DFT results

* ordered Mg0.5Zn0.5O (Pmc21): GGA-PBEsol conventional cell volume 94.84 Å³, number of atoms in the cell 8